Calculated properties

When Zr2AsPTeSe [Cm] is calculated with DFT (r2SCAN), the unit cell volume is 254.7 Å³, the number of atoms in the cell is 12 and the volume per atom is 21.22 Å³.

We ran DFT-PBEsol on Y9Al3SO2 [P-3m1] and found that its unit cell volume is 332.4 Å³ and its number of atoms in the cell is 15.

We ran DFT (r2SCAN) on tetragonal BaTiO3 [P4mm] and found that its unit cell volume is 65.60 Å³, its number of formula units Z is 1 and its volume per atom is 13.12 Å³.

We ran PBE+D3(BJ) on K2AgLuCl6 [Fm-3m] and found that its unit cell volume is 1136 Å³, its number of atoms in the cell is 40 and its volume per atom is 28.40 Å³.

When BiSbSeTe2 [R3m] is calculated with PET-OMat-S+D3(BJ) (machine-learned potential), the unit cell volume (hexagonal axes) is 459.3 Å³ and the number of atoms in the cell is 15.

When CaYCu10 [Pmmm] is calculated with DFT (r2SCAN), the unit cell volume (Z = 1) is 175.6 Å³.

We ran HSE12 on Ti3WO8 [Immm] and found that its unit cell volume (Z = 2) is 252.6 Å³ and its volume per atom is 10.53 Å³.

We ran DFT (r2SCAN) on HfPd5Al [P4/mmm] and found that its unit cell volume (7 atoms) is 111.2 Å³ and its volume per atom is 15.89 Å³.